Simulation summary

- Os4IrCoSi2 (P-4m2), lattice fixed to that of Mo4IrCoSi2: LDA magnetic moment 0.20 μB per atom
- C20H18Cl4N8Pd2 (P-1): r2SCAN+rVV10 electrons per atom (filled shells, Pd 4d) 8.7, band centre from the valence band top (filled shells, Pd 4d) -1.62 eV, electrons per atom (filled shells, C 2p) 2.8, band centre from the valence band top (filled shells, C 2p) -5.15 eV, electrons per atom (filled shells, N 2p) 3.1, band centre from the valence band top (filled shells, N 2p) -5.71 eV
- I4mm Pb2ZrTiO6(100) [perovskite (110)] on Pnma LaInO3(100): r2SCAN+rVV10 with HSE06 band edges valence offset (film less substrate) 0.575 eV
- IrZn7 (Fm-3m): r2SCAN interband ε2 (3 eV) 17, interband ε2 (5 eV) 7.7
- wurtzite-stannite Ag2ZnGeS4, mobile holes (h⁺): r2SCAN+SOC (remark: The undoped crystal's own electrons and holes change the coefficient by 10 μV/K or more up to 10¹⁸ per cm³ at 900 K, and the second set's often at heavier doping and lower temperature too. Those values hang on the gap, and on giving electrons and holes the same relaxation time. r2SCAN usually makes a gap too narrow. HSE06 gives these bands a gap of 1.89 eV) Seebeck coefficient at 300 K (doping 1e+18 per cm³) 537 μV/K, Seebeck coefficient at 300 K (doping 1e+19 per cm³) 341 μV/K, Seebeck coefficient at 300 K (doping 1e+20 per cm³) 167 μV/K, Seebeck coefficient at 300 K (doping 1e+21 per cm³) 64 μV/K
- Ba3Zn2As4 (C2/m): HSE06+SOC undoped conductivity over relaxation time (best conducting, 300 K) 7.0 ×10¹⁸ per Ω m s, undoped conductivity over relaxation time (best conducting, 600 K) 12 ×10¹⁸ per Ω m s, undoped conductivity over relaxation time (best conducting, 900 K) 18 ×10¹⁸ per Ω m s, undoped conductivity over relaxation time (second, 300 K) 6.8 ×10¹⁸ per Ω m s, undoped conductivity over relaxation time (second, 600 K) 11 ×10¹⁸ per Ω m s, undoped conductivity over relaxation time (second, 900 K) 16 ×10¹⁸ per Ω m s
- RbTl3Pa2Se6 (C2/m): r2SCAN+rVV10 calculated least direct gap 0.56 eV, calculated band gap with spin-orbit coupling 0.37 eV
- NiTiF6 (R-3), temp. 300 K: r2SCAN+U lattice thermal conductivity (a) 5.4 W/(m K), lattice thermal conductivity (b) 5.4 W/(m K), lattice thermal conductivity (c) 8.0 W/(m K)
- Y2SnSe4 (Fd-3m): r2SCAN+rVV10 shear modulus 5.5 GPa, Young's modulus 16.0 GPa, Poisson ratio 0.45, density 4.74 g/cm³, hydrostatic bulk modulus 50.7 GPa, universal anisotropy index 0.01
- Li2Ga2TiGeO8 (P2_12_12_1), H_i: derived from the study of a defect (r2SCAN, against HSE06's band edges), and from the study of self-trapping (r2SCAN, with the carrier's self-interaction removed) cost of replacing a hole by a proton -1.37 eV
- Pd(001) coating on corundum-type Al2O3(01−12): r2SCAN+rVV10 with HSE06 band edges electron barrier 4.62 eV
- Ca2Au3ZnSn4 (P-4m2): r2SCAN interband ε2 (3 eV) 17, interband ε2 (5 eV) 5.0
- TaCo3B2 (Imma): r2SCAN field gradient Vzz (Ta) 5.12 ×10²¹ V/m², field gradient's asymmetry (Ta) 0.26, quadrupole coupling size (Ta) 393 MHz, highest NQR line (Ta) 83.6 MHz, field gradient Vzz (B) 0.81 ×10²¹ V/m², field gradient's asymmetry (B) 0.94
- Sr2YScNi4Zn2 (C222), lattice fixed to that of Sr2YScPt4Zn2: r2SCAN calculated band gap 0.00 eV
- Sr5Pd2Sn (Fmmm), Bi substituting for Sn, 1 in 4: r2SCAN+SOC density of states within about 0.4 eV of the Fermi level 0.587 states/eV per atom
- SrAgP(0001) [P6_3/mmc]/CaF2(111) [Fm-3m]: r2SCAN+rVV10 with HSE06 band edges valence offset (film less substrate) 8.70 eV, conduction offset (film less substrate) 0.15 eV